Calculated properties

r2SCAN predicts that U4Os7Be6 in Im-3m has a net spin moment of 0.21 Bohr magnetons per atom.
r2SCAN+rVV10 predicts that Fe₂Mg₂Se₅ in P3̄m1, no. 164 has a net spin moment of 0.00 Bohr magnetons per atom.
r2SCAN+U gives Sr₆ScCrB₆O₁₈ in R3̄, no. 148 a net spin moment of 0.09 Bohr magnetons per atom.
r2SCAN predicts that AlB2-type CrB₂ (+1.5% (0001) biaxial strain) has a net spin moment of 0.68 Bohr magnetons per atom.
r2SCAN predicts that Ga₅CdO₈ in F4̄3m, no. 216 has a net spin moment of 0.00 Bohr magnetons per atom.
r2SCAN+rVV10 predicts that Zr₂YTe₃ in P6̄m2, no. 187 (remark: the magnetic order is undecided) has a net spin moment of 0.15 Bohr magnetons per atom.
r2SCAN+U predicts that GaNi₂O₄ in Fd3̄m, no. 227 has a net spin moment of 0.43 Bohr magnetons per atom.
r2SCAN+U+rVV10 gives α-CoI₂ in P3̄m1, no. 164 a net spin moment of 0.00 Bohr magnetons per atom.
r2SCAN gives RuCrSb2 in Pmc21 (spins up-down-up-down) a net spin moment of 0.00 Bohr magnetons per atom.
LDA gives RbCrS2 in R3m (+1% biaxial strain in the (10-10) plane) a net spin moment of 0.75 Bohr magnetons per atom.
r2SCAN+rVV10 predicts that TlCu(SeO4)(OH) in P21/m has a net spin moment of 0.00 Bohr magnetons per atom.
rMS-RPBEl gives the Fe₄Mn(010) surface in Fmmm, no. 69 (7.8 Å thick film) (remark: doubtful) a net spin moment of 2.12 Bohr magnetons per atom.
r2SCAN predicts that ThPuS2 in R-3m has a net spin moment of 0.00 Bohr magnetons per atom.
mBJ predicts that AlNiTlF₆ in P312, no. 149 (+2.4% (0001) biaxial strain) has a net spin moment of 0.22 Bohr magnetons per atom.
LDA predicts that PtFe₂Ta in P4/mmm, no. 123 has a net spin moment of 0.64 Bohr magnetons per atom.
r2SCAN+rVV10 predicts that Np₂MnCs₂Se₆ in C2/m, no. 12 has a net spin moment of 0.00 Bohr magnetons per atom.
r2SCAN+rVV10 gives perovskite NaSbO₃ a net spin moment of 0.00 Bohr magnetons per atom.
HSEsol gives zinc-blende GeSi in F-43m a net spin moment of 0.00 Bohr magnetons per atom.
LDA (VWN) predicts that CsTmS2 in R-3m has a net spin moment of 0.50 Bohr magnetons per atom.
r2SCAN+rVV10 predicts that zinc-blende InP in F4̄3m, no. 216 has a net spin moment of 0.00 Bohr magnetons per atom.
r2SCAN gives YCr2SiC in Cmcm a net spin moment of 0.00 Bohr magnetons per atom.
r2SCAN+D4 gives joséite-A (Bi₄TeS₂) a net spin moment of 0.00 Bohr magnetons per atom.
r2SCAN+rVV10 predicts that ScCr3Te6 in P-31c has a net spin moment of 0.90 Bohr magnetons per atom.
revPBE+D3 gives orthoferrite FeTbO₃ (remark: in its own antiferromagnetic order; 4f moments left out) a net spin moment of 0.00 Bohr magnetons per atom.